Calculated properties

We ran r2SCAN with HSE06 band edges on a Mg interstitial (Mg_{i}) in ilmenite-type MgGeO3 (in the growth that favours it most) and found that its formation energy with Fermi level in mid gap is 2.04 eV.
We ran r2SCAN with HSE06 band edges on N-site C (CN) in Be2PN3 (Cmc2_1) (site 4a at 0 0.35 0.86, in the growth that favours it most) and found that its formation energy with Fermi level in mid gap is 0.87 eV.